1. monoclinic Ac1 Pd1 Sc1 Se3 (P2$_{1}$/m, no. 11): r2SCAN shortest Pd–Se bond length 2.52 angstrom, shortest Sc–Se bond length 2.65 angstrom, shortest Ac–Se bond length 3.11 angstrom
2. rhombohedral Mg7 Y2 (R$\bar{3}$m, no. 166): r2SCAN minimum Mg–Mg interatomic distance 2.96 angstrom, shortest Y–Mg bond length 3.46 angstrom
3. orthorhombic Cr1 Pd4 Pt3 (Immm, no. 71): r2SCAN minimum Pt–Pt interatomic distance 2.71 angstrom, shortest Cr–Pt bond length 2.72 angstrom, shortest Cr–Pd bond length 2.74 angstrom, minimum Pd–Pd interatomic distance 2.76 angstrom
4. triclinic Cu1 S8 Ta4 (P$\bar{1}$, no. 2): r2SCAN+rVV10 shortest Cu–S bond length 2.18 angstrom, shortest Ta–S bond length 2.44 angstrom
5. orthorhombic Ag5 La6 Rh1 (Cmmm, no. 65): r2SCAN shortest La–Rh bond length 3.09 angstrom, shortest La–Ag bond length 3.16 angstrom
6. monoclinic Ag8 Cu2 In1 (C2/m, no. 12): r2SCAN shortest Cu–Ag bond length 2.68 angstrom, minimum Ag–Ag interatomic distance 2.79 angstrom, shortest Ag–In bond length 2.86 angstrom
7. orthorhombic Al4 Mn1 Rh3 (Pmmm, no. 47): r2SCAN shortest Rh–Al bond length 2.56 angstrom, shortest Mn–Al bond length 2.59 angstrom
8. tetragonal Li1 Mg2 Mn1 O4 (I$\bar{4}$m2, no. 119): r2SCAN+U shortest Mn–O bond length 1.94 angstrom, shortest Mg–O bond length 2.01 angstrom, shortest Li–O bond length 2.07 angstrom